Computed values

Compound; Symmetry; Theory; Result
B2 MgAu; Pm-3m; GGA-PBE; "unit cell volume 36.13 Å³; number of atoms in the cell 2; volume per atom 18.07 Å³"
Ag3Cd2Cl8; C2/m; r2SCAN+rVV10; "volume of the conventional unit cell (26 atoms) 623.2 Å³; volume per atom 23.97 Å³"
MgYSn2; I4/mmm; GGA-PBEsol; unit cell volume (Z = 2) 190.6 Å³
SrAlSi; P4/nmm; rev-vdW-DF2; "unit cell volume 141.1 Å³; number of formula units Z 2"
PbMgS2; P3m1; PET-OMat-S (machine-learned potential); conventional cell volume (4 atoms) 115.6 Å³
erbium bromide; P-31m; r2SCAN+rVV10; "unit cell volume 267.4 Å³; number of formula units Z 2; volume per atom 33.43 Å³"
SiSe2; Ibam; PBE+D3(BJ); "unit cell volume 323.6 Å³; number of formula units Z 4"
Li4RhH4; I4/m; r²SCAN; "unit-cell volume (18 atoms) 159.1 Å³; volume per atom 8.840 Å³"
CaIn2Ge2; P-3m1; PET-OMAD-S (machine-learned potential); "cell volume 122.3 Å³; number of formula units Z 1"
STO; Imma; PET-MAD-S 1.6 (machine-learned potential); "unit cell volume (20 atoms) 238.1 Å³; volume per atom 11.91 Å³"
iron(III) tantalate; Cmcm; PET-OMat-S (machine-learned potential); unit cell volume (24 atoms) 323.2 Å³
BiGaTeO6; P312; r²SCAN; "unit cell volume 115.6 Å³; number of formula units Z 1; volume per atom 12.85 Å³"